Calculated properties

r²SCAN predicts that SnCoTe (Pbca) has a unit cell volume (Z = 8) of 486.7 Å³.
HSEsol predicts that PtTa3Hf2 (R-3m) has a unit cell volume (hexagonal axes, 18 atoms) of 337.3 Å³.
r2SCAN+rVV10 predicts that La2FeS4 (C2/m) has a cell volume (Z = 6) of 979.9 Å³.
r²SCAN predicts that Y3Fe2Co7 (R-3m) has a cell volume (hexagonal axes) of 534.2 Å³ and a number of atoms in the cell of 36.
r²SCAN predicts that AlCo5MoTa (Amm2) has a unit cell volume (16 atoms) of 190.9 Å³.
PBEsol gives SnSi5 (Imm2) a volume of the unit cell of 264.9 Å³ and a number of formula units Z of 2.
vdW-DF3-opt1 gives Mn2W (Fd-3m) a unit-cell volume (Z = 8) of 289.8 Å³ and a volume per atom of 12.08 Å³.
PBE predicts that LiCuS (F-43m) has a unit cell volume of 172.9 Å³, a number of formula units Z of 4 and a volume per atom of 14.41 Å³.